{"formula": "Zn3SSe2", "sg": "P-3m1", "xc": "DFT (PBEsol)", "unit cell volume [Å³]": 105.0, "number of formula units Z": 1}
{"formula": "Zn3S2Te", "sg": "R3m", "xc": "DFT (PBEsol)", "cell volume (hexagonal axes) [Å³]": 395.6, "number of formula units Z": 3}
{"formula": "Ag2ZnBr3Cl", "sg": "Pmn21", "xc": "r2SCAN+rVV10", "cell volume [Å³]": 377.7, "number of formula units Z": 2, "volume per atom [Å³]": 26.98}
{"formula": "Sc6AlGaO (scandium aluminum gallium oxide)", "sg": "P4/nmm", "xc": "DFT (PBEsol)", "volume of the unit cell [Å³]": 329.5, "number of formula units Z": 2, "volume per atom [Å³]": 18.31}
{"formula": "Ir-Ni-Pb compound IrNiPb4", "sg": "P4/mmm", "xc": "HISS", "conventional cell volume [Å³]": 138.9, "number of atoms in the cell": 6, "volume per atom [Å³]": 23.15}
{"formula": "Ag-In compound Ag3In", "sg": "P-6m2", "xc": "DFT-LDA", "volume of the conventional unit cell [Å³]": 69.72, "number of formula units Z": 1, "volume per atom [Å³]": 17.43}
{"formula": "Ba2Zr2N3F3", "sg": "P4mm", "xc": "DFT (PBE)", "volume of the conventional unit cell (10 atoms) [Å³]": 175.6, "volume per atom [Å³]": 17.56}
{"formula": "AlN", "sg": "Fm-3m", "xc": "DFT (PBEsol)", "unit cell volume (Z = 4) [Å³]": 66.18}
{"formula": "RbPb2Br5 (rubidium lead bromide)", "sg": "I4/mcm", "xc": "AM05", "unit-cell volume [Å³]": 1084, "number of atoms in the cell": 32, "volume per atom [Å³]": 33.88}
{"formula": "CsTaWO6 (cesium tantalum tungsten oxide)", "sg": "Ima2", "xc": "r2SCAN meta-GGA", "conventional cell volume [Å³]": 563.4, "number of formula units Z": 4}
{"formula": "titanium", "sg": "Im-3m", "xc": "r2SCAN meta-GGA", "cell volume V [Å³]": 34.50, "number of atoms in the cell": 2}
{"formula": "ZrTaC2 (zirconium tantalum carbide)", "sg": "R-3m", "xc": "DFT (PBEsol)", "unit cell volume (hexagonal axes) [Å³]": 140.9, "number of formula units Z": 3}
{"formula": "Y2BiSbO6", "sg": "R3", "xc": "r2SCAN meta-GGA", "remark": "doubtful", "cell volume V (hexagonal axes, 30 atoms) [Å³]": 521.0}
{"formula": "Ag2V3S6Te", "sg": "P-62m", "xc": "DFT (PBEsol)", "unit cell volume (Z = 1) [Å³]": 203.3}
{"formula": "Ti-Au-Al compound TiAuAl", "sg": "I4mm", "xc": "PET-OMAD-S (machine-learned potential)", "unit cell volume [Å³]": 95.27, "number of formula units Z": 2}
{"formula": "Ga2AsSb", "sg": "R3m", "xc": "DFT (PBEsol)", "cell volume V (hexagonal axes) [Å³]": 615.4, "number of atoms in the cell": 24}
{"formula": "Cu4Co5O9", "sg": "P1", "xc": "r2SCAN+U", "volume of the unit cell [Å³]": 176.9, "number of atoms in the cell": 18, "volume per atom [Å³]": 9.830}
{"formula": "Zn-Cd compound Zn3Cd", "sg": "I4/mmm", "xc": "PET-OMat-S (machine-learned potential)", "cell volume V [Å³]": 137.7, "number of formula units Z": 2}
{"formula": "LaScInN3 (lanthanum scandium indium nitride)", "sg": "P2/m", "xc": "DFT (PBEsol)", "unit-cell volume (Z = 2) [Å³]": 168.5}
{"formula": "Bi4Se5Te", "sg": "C2/m", "xc": "PET-OMat-S+D3(BJ) (machine-learned potential)", "unit cell volume [Å³]": 585.1, "number of formula units Z": 2}
{"formula": "Cd4TeO7", "sg": "F-43m", "xc": "DFT-LDA", "remark": "doubtful", "unit cell volume [Å³]": 745.1, "number of atoms in the cell": 48, "volume per atom [Å³]": 15.52}
{"formula": "Al4N2PAs", "sg": "R3m", "xc": "r2SCAN+SOC", "volume of the conventional unit cell (hexagonal axes, 24 atoms) [Å³]": 371.5}
{"formula": "W2MoReSe8 (tungsten molybdenum rhenium selenide)", "sg": "Pmm2", "xc": "DFT-LDA", "cell volume [Å³]": 233.3, "number of atoms in the cell": 12}
{"formula": "Pt2Au2ZrO5 (platinum gold zirconium oxide)", "sg": "P-3m1", "xc": "r2SCAN meta-GGA", "unit-cell volume (80 atoms) [Å³]": 1142, "volume per atom [Å³]": 14.27}